Calculations on Mn₃Ir₂Se₈ (C2/m, no. 12) with GGA-PBEsol (remark: not the ground state) yield a cell volume V (Z = 2) of 537.1 Å³.
Calculations on HfRu₂Si₂ (I4/mmm, no. 139) with r²SCAN yield a conventional cell volume of 153.3 Å³ and a number of atoms in the cell of 10.
Calculations on Sc3CuPd (P2/m) with r²SCAN yield a unit cell volume of 201.3 Å³, a number of atoms in the cell of 10 and a volume per atom of 20.13 Å³.
With MACE-MPA-0 (machine-learned potential), we obtain for La2RhCd4Ge2 (I4/mmm) a volume of the unit cell (Z = 2) of 443.4 Å³.
With r2SCAN+D3(BJ), we obtain for Ag₂CaH₂Cl₂ (P4/mmm, no. 123) a unit cell volume (7 atoms) of 143.9 Å³.
With r²SCAN, we obtain for Pd₅Si (R32, no. 155) a unit-cell volume (hexagonal axes, 18 atoms) of 259.3 Å³.
With GGA-PBEsol, we obtain for Mg₃Zn₄Te₇ (R3m, no. 160) a cell volume (hexagonal axes) of 1265 Å³, a number of formula units Z of 3 and a volume per atom of 30.12 Å³.
With vdW-DF2, we obtain for Zr₂TiNbGe₂ (P4̄m2, no. 115) a cell volume of 117.4 Å³ and a number of formula units Z of 1.